Simulation summary

When rhombohedral AgCrSe2 (silver chromium diselenide) (No. 166) is calculated with r2SCAN + SOC, the anisotropy constant K is -0.27 MJ/m³ and the magnetocrystalline anisotropy (MCA) is -0.16 meV per magnetic atom. We ran r2SCAN + SOC on CaMn2O4 marokite and found that its anisotropy constant K is 0.62 MJ/m³ and its magnetocrystalline anisotropy (MCA) is 0.15 meV per magnetic atom. We ran r2SCAN + SOC on monoclinic FeCo8Ir2 (No. 12) and found that its anisotropy constant K is 8.38 MJ/m³, its magnetocrystalline anisotropy (MCA) is 0.75 meV per magnetic atom, its anisotropy field is 12 T, its magnetic hardness parameter κ is 1.86, its theoretical maximum energy product is 607 kJ/m³ and its spin magnetization is 1.75 T. When tetragonal VCr4Ir5 (No. 123) is calculated with r2SCAN + SOC, the anisotropy constant K is -12.5 MJ/m³ and the magnetocrystalline anisotropy (MCA) is -2.7 meV per magnetic atom. When Zr2CoNi (P21/m) is calculated with r2SCAN + SOC, the anisotropy constant K is 0.080 MJ/m³ and the magnetocrystalline anisotropy (MCA) is 0.033 meV per magnetic atom. We ran r2SCAN + SOC on tetragonal FeIr3 (No. 139) and found that its anisotropy constant K is -13.2 MJ/m³, its magnetocrystalline anisotropy (MCA) is -4.5 meV per magnetic atom and its spin magnetization is 0.74 T. When orthorhombic CrPtB (No. 63) is calculated with r2SCAN + SOC, the anisotropy constant K is 6.23 MJ/m³ and the magnetocrystalline anisotropy (MCA) is 1.3 meV per magnetic atom.